{"compound": "V2Sn3S10", "space_group": "C2/m, #12", "method": "rVV10", "remark": "another spin order may be lower", "total magnetic moment per formula unit [μB]": 2.00}